{"compound": "ScZrPd6", "space_group": "Fm-3m", "method": "r2SCAN meta-GGA", "unit cell volume [Å³]": 505.9, "number of formula units Z": 4}
{"compound": "Ta3Te2", "space_group": "I4/mmm", "method": "r²SCAN+rVV10", "unit cell volume [Å³]": 223.4, "number of formula units Z": 2, "volume per atom [Å³]": 22.34}
{"compound": "chalcopyrite zinc silicon diphosphide", "method": "AM05", "unit cell volume [Å³]": 300.2, "number of formula units Z": 4}
{"compound": "Mn6Te5S", "space_group": "R32", "method": "DFT (PBEsol)", "remark": "not the ground state", "unit cell volume (hexagonal axes, Z = 3) [Å³]": 704.3, "volume per atom [Å³]": 19.56}
{"compound": "Y7Ir6", "space_group": "R-3m", "method": "r2SCAN meta-GGA", "unit cell volume (hexagonal axes, Z = 3) [Å³]": 829.5}
{"compound": "Ba2H3Br", "space_group": "P-3m1", "method": "HSE06 hybrid DFT", "unit cell volume [Å³]": 131.2, "number of atoms in the cell": 6}
{"compound": "Al2N", "space_group": "R-3m", "method": "rVV10", "unit cell volume (hexagonal axes, Z = 6) [Å³]": 202.7, "volume per atom [Å³]": 11.26}
{"compound": "BaCaTi2O6", "space_group": "Amm2", "method": "r2SCAN meta-GGA", "unit cell volume (20 atoms) [Å³]": 245.0}
{"compound": "Li4SSe", "space_group": "P4/mmm", "method": "PET-OMat-S+D3(BJ) (machine-learned potential)", "unit cell volume [Å³]": 92.85, "number of formula units Z": 1}
{"compound": "In3Ga2P4Sb", "space_group": "R3m", "method": "HSE06 hybrid DFT", "unit cell volume (hexagonal axes) [Å³]": 756.0, "number of formula units Z": 3}
{"compound": "fcc nickel", "method": "CHGNet 0.3.0 (machine-learned potential)", "unit cell volume [Å³]": 43.00, "number of atoms in the cell": 4, "volume per atom [Å³]": 10.75}
{"compound": "BaSn3S4", "space_group": "Pm", "method": "r²SCAN+rVV10", "unit cell volume [Å³]": 211.0, "number of formula units Z": 1, "volume per atom [Å³]": 26.37}
{"compound": "B20 rhodium monogermanide", "method": "PET-OMat-S (machine-learned potential)", "unit cell volume [Å³]": 119.2, "number of atoms in the cell": 8}
{"compound": "RbAu5", "space_group": "P6/mmm", "method": "r²SCAN+D3(BJ)", "unit cell volume [Å³]": 129.5, "number of atoms in the cell": 6, "volume per atom [Å³]": 21.58}
{"compound": "ZnHfF6", "space_group": "R-3", "method": "r2SCAN meta-GGA", "unit cell volume (hexagonal axes) [Å³]": 348.0, "number of formula units Z": 3}
{"compound": "alpha-sodium hexafluoroarsenate(V)", "method": "r2SCAN meta-GGA", "unit cell volume (hexagonal axes, Z = 3) [Å³]": 325.4, "volume per atom [Å³]": 13.56}
{"compound": "TmTiO3Cl", "space_group": "C2/m", "method": "r2SCAN meta-GGA", "unit cell volume [Å³]": 346.8, "number of formula units Z": 4, "volume per atom [Å³]": 14.45}
{"compound": "Ca6GaN5", "space_group": "P63/mcm", "method": "r²SCAN+rVV10", "unit cell volume [Å³]": 411.1, "number of formula units Z": 2}
{"compound": "GaAl4N2As3", "space_group": "I-4m2", "method": "DFT (PBEsol)", "unit cell volume (20 atoms) [Å³]": 335.5, "volume per atom [Å³]": 16.77}
{"compound": "InGa3P3As", "space_group": "P3m1", "method": "DFT-LDA", "unit cell volume [Å³]": 172.7, "number of formula units Z": 1, "volume per atom [Å³]": 21.59}
{"compound": "YCo3Si2", "space_group": "P6/mmm", "method": "r2SCAN meta-GGA", "unit cell volume (6 atoms) [Å³]": 80.16}
{"compound": "Cu2CdSnTeS3", "space_group": "Cm", "method": "HISS", "unit cell volume (16 atoms) [Å³]": 372.2}
{"compound": "ZrCuAl", "space_group": "P-62m", "method": "OFR2", "unit cell volume (Z = 3) [Å³]": 146.2, "volume per atom [Å³]": 16.25}
{"compound": "monoclinic gallium sesquioxide", "method": "DFT-LDA", "unit cell volume [Å³]": 207.8, "number of formula units Z": 4, "volume per atom [Å³]": 10.39}